First-principles data

Task: estimate the r2SCAN result for Sc₃Co (#194) (at the lattice parameters of Sc₃Sn) (remark: doubtful: the run may have ended in a false, metastable or unconverged electronic or spin state).
Answer: DOS spin polarization near E_F -12.31 % and maximum atom-resolved spin moment 2.113 μB

Q: What does r2SCAN give for a sulfur-on-carbon substitution in PuNiC₂ (#38) (25% S substitution)?
A: The DOS spin polarization near E_F is 71.34 %, the total spin magnetic moment of the cell is 9.881 μB and the maximum atom-resolved spin moment is 4.881 μB.

Task: estimate the OFR2 result for Fe₄Ni (#87).
Answer: DOS spin polarization near E_F -52.79 % and maximum atom-resolved spin moment 2.571 μB

Task: estimate the r2SCAN result for a copper-on-ruthenium substitution (site 2 of 5) in Ru₅Ni₃ (#156) (20% Cu substitution).
Answer: DOS spin polarization near E_F -25.74 %, total spin magnetic moment of the cell 1.819 μB and maximum atom-resolved spin moment 0.674 μB

Task: estimate the TASK result for a sulfur-on-oxygen substitution (next to 1 Mn) in Sr₄RuMnO₈ (#65) (1 of 16 replaced) (remark: not the ground state; doubtful).
Answer: DOS spin polarization near E_F -16.72 %